Calculated properties

TiCo4Be2Si (I4/mmm, no. 139) / DFT (r2SCAN) / ρ_calc 6.81 g/cm³ / cohesive energy 4.84 eV/atom / DOS at E_F 0.216 per eV per atom
B1 RbCl / DFT (PBE) / bulk modulus 14 GPa [experiment: bulk modulus = 16.2 GPa (304 K)]
In2AlAs3 (I-4m2, no. 119), using the In2AlP3 cell parameters / GW (G₀W₀@PBEsol) / calculated min. direct gap 1.685 eV
In2PN (P-4m2, no. 115) / r2SCAN+D3(BJ)-ATM / calculated bandgap 0.0 eV
MgZn2Te3 (P3m1, no. 156), at p = 2 GPa / DFT (PBE) / calculated min. direct gap 1.389 eV
In6Se5S (Cm, no. 8), atomically thin sheet, 2 monolayers / PBE+D3(BJ) / cleaving energy 0.3 J m⁻²
CuNbO3 (C2/m) / r2SCANh / magnetic moment 0.0 μB/atom
YPtZn2 (Pnma, no. 62) / DFT (r2SCAN) / ρ_calc 9.29 g/cm³ / energy above the convex hull of competing phases 60 meV/atom / cohesive energy 3.94 eV/atom / DOS at E_F 0.44 per eV per atom